According to PBE0, GdPtSb (space group F-43m) (remark: other calculations of this phase find no net moment) has a total spin moment per formula unit of 6.99 μB.
At the rVV10 level, Co4 Ir2 Ni1 Rh1 (space group P4/mmm) shows a total spin moment per formula unit of 7.24 μB.
According to r2SCAN+rVV10, Mg3 N1 Te2 (space group C2/m) has a total spin moment per formula unit of 0.00 μB.
At the HSE level, C2 Pd1 U2 (space group I4/mmm) shows a total spin moment per formula unit of 3.87 μB.
According to r²SCAN, AlCr2VO6 (space group R3) has a total spin moment per formula unit of 0.00 μB.
According to r2SCAN+rVV10, C12H12CoN10O2 (space group Aea2) has a total spin moment per formula unit of 3.00 μB.
According to r²SCAN, La2Y3Ni2 (space group C2/m) has a total spin moment per formula unit of 1.01 μB.
At the HSE level, As1 Mg1 Sb1 (space group I212121) shows a total spin moment per formula unit of 0.00 μB.